DFT results

Compound	Space group	Method	Result
Ag2SiTeO6	No. 146	HSE06 hybrid DFT	unit cell volume (hexagonal axes, Z = 3) 371.4 Å³
YVB4	P6/mmm	r2SCAN meta-GGA	unit cell volume (6 atoms) 57.99 Å³; volume per atom 9.665 Å³
NbZnPt2	No. 123	MS-B86bl	unit cell volume 61.11 Å³; number of formula units Z 1
Ti8O13	No. 148	r²SCAN+U	unit cell volume (hexagonal axes) 759.2 Å³; number of atoms in the cell 63